Calculated properties

Bi₃Al₅O₁₂ (Ia3̄d, No. 230), bismuth self-interstitial / HSE06 hybrid DFT / (1−/3−) thermodynamic transition level above the valence band edge 3.04 eV / (1−/3−) thermodynamic transition level below the conduction band edge 1.33 eV
LiTlAgBr₃ (P2₁/m, No. 11) / r2SCAN+rVV10 / electron effective mass for density of states calculations 0.76 m₀ / effective DOS Nc (T = 300 K) 1.6e+19 cm^-3 / gap to the next-higher conduction band 1.01 eV / hole effective mass mh* 1.7 m₀ / hole DOS effective mass 3.7 m₀ / effective valence band density of states (300 K) 1.8e+20 cm^-3
Fe₂MnGa (P4/mmm, No. 123) / r2SCAN meta-GGA / D(EF) 0.57 per eV per atom
SiS2 (P21/c), Si 2p3/2 core level / HSE06 hybrid DFT / core-level binding energy referenced to the VBM 99.72 eV
GeTe2 (I-42d) / r2SCAN+rVV10 and r2SCAN / single-crystal elastic constant C11 32.6 GPa / single-crystal elastic constant C12 0.6 GPa / single-crystal elastic constant C13 22.0 GPa / single-crystal elastic constant C33 33.8 GPa / single-crystal elastic constant C44 22.7 GPa / single-crystal elastic constant C66 9.2 GPa
Pm-3m NdZn(110) on Ia-3 La2O3(110) / r2SCAN+rVV10 with HSE06 band edges (remark: this method failed a lab check: a barrier's change between two metals on one substrate; 4f levels left out) / Ec − EF at the interface 0.675 eV / EF − Ev at the interface 4.23 eV
CsK₂Sc(PO₄)₂ (101̄0) surface (P3̄m1, No. 164), terminated by K (out of KPO) over O, PO (out of KPO) and 2 O, from the bulk band edges / HSE06 hybrid DFT / CBM depth below vacuum -0.33 eV
Mg₄PdSn₂ (Cmmm, No. 65) / r2SCAN meta-GGA / cell volume per atom 21.7 Å^3/atom
Ag₇PS₆ (111) surface (P2₁3, No. 198), terminated by 3 S over 6 Ag, 3 Ag, 3 Ag (out of Ag₃S) and 4 S, from the bulk band edges / HSE06 hybrid DFT / VBM depth below vacuum 5.95 eV
Sc3RhSi3 (Pnma), neutral Rh vacancy, Rh-rich / r2SCAN meta-GGA / defect formation energy (no ionic relaxation) 3.76 eV / change in net magnetic moment -1.2 μ_B
La₂AsCl₂ (R3̄m, No. 166) / vdW-DF3-opt2 / formation energy -2.10 eV atom⁻¹
FeNi₃ (P4/mmm, No. 123) / r2SCAN meta-GGA / worst-axis ρ0λ 9.13 ×10⁻¹⁶ Ω m² / spin polarisation of the current 44 %
amorphous Si65Na35 oxide / r2SCAN+rVV10 (remark: a learned potential made the glass) / k_min(300 K) in the Cahill-Pohl model 0.93 W/m-K / glass-limit thermal conductivity from Cahill's formula for T ≫ ΘD 1.0 W/m-K / longitudinal acoustic (LA) sound velocity vLA 5.06 km s⁻¹ / S-wave velocity 2.98 km s⁻¹
Ag₂CuAsO₄ (P1, No. 1) / GGA-PBEsol / bulk modulus 79 GPa
Pb₄Sn₂Sb₂O₁₃ (Imm2, No. 44) / r2SCAN meta-GGA / energy above the convex hull 0.0 meV per atom / energy of cohesion 4.46 eV atom⁻¹ / calculated density 8.46 g/cm³ / E_form (SOC) -1.547 eV atom⁻¹
orthorhombic Ag₂O₃ (010)/tetragonal HfO₂ (001) / r2SCAN+rVV10 with HSE06 band edges / ΔEv (Ag₂O₃ relative to HfO₂) 0.88 eV / ΔEc (Ag₂O₃ relative to HfO₂) -3.72 eV